{"formula": "SrCaNCl", "sg": "#160", "xc": "PBEsol", "volume of the conventional unit cell (hexagonal axes) [Å³]": 245.1, "number of formula units Z": 3}
{"formula": "WReS3Se", "sg": "P3m1", "xc": "vdW-DF3-opt1", "volume of the conventional unit cell (6 atoms) [Å³]": 108.6}
{"formula": "Mg18Zn17SnSe18S18", "sg": "#156", "xc": "r²SCANh", "volume of the conventional unit cell (72 atoms) [Å³]": 1660, "volume per atom [Å³]": 23.06}
{"formula": "PbZnS2", "sg": "R-3m", "xc": "PBE", "volume of the conventional unit cell (hexagonal axes, Z = 3) [Å³]": 256.3}
{"formula": "Cu3AsSe2S2", "sg": "#5", "xc": "r2SCAN", "volume of the conventional unit cell (Z = 2) [Å³]": 315.4}
{"formula": "InGa2AlO6", "sg": "#33", "xc": "r²SCAN+rVV10", "volume of the conventional unit cell [Å³]": 422.4, "number of formula units Z": 4}
{"formula": "Pb3SiO", "sg": "#221", "xc": "SCAN+rVV10", "volume of the conventional unit cell (5 atoms) [Å³]": 120.2, "volume per atom [Å³]": 24.03}
{"formula": "Ta3Co7RuAl", "sg": "P3m1", "xc": "r2SCAN", "volume of the conventional unit cell [Å³]": 156.0, "number of formula units Z": 1}
{"formula": "A15 Ta3Ge", "sg": "#223", "xc": "PBEsol", "volume of the conventional unit cell [Å³]": 134.0, "number of atoms in the cell": 8}
{"formula": "Zn2Si5O12", "sg": "P1", "xc": "r2SCAN", "volume of the conventional unit cell [Å³]": 252.5, "number of atoms in the cell": 19}
{"formula": "sodium bismuth fluoride", "sg": "#166", "xc": "PBE", "volume of the conventional unit cell (hexagonal axes, Z = 3) [Å³]": 282.5}
{"formula": "AgYS2", "sg": "#166", "xc": "PBEsol", "volume of the conventional unit cell (hexagonal axes, 12 atoms) [Å³]": 243.9}
{"formula": "ZrPtGe", "sg": "#62", "xc": "HSE06", "volume of the conventional unit cell (12 atoms) [Å³]": 203.9}
{"formula": "Sc2SeSCl2", "sg": "#25", "xc": "r²SCAN+D3(BJ)", "volume of the conventional unit cell (Z = 1) [Å³]": 142.5}
{"formula": "Ca5In", "sg": "#2", "xc": "HISS", "volume of the conventional unit cell (Z = 1) [Å³]": 232.1}
{"formula": "Zr2TaN3", "sg": "#12", "xc": "r²SCAN+rVV10", "volume of the conventional unit cell (Z = 2) [Å³]": 137.4}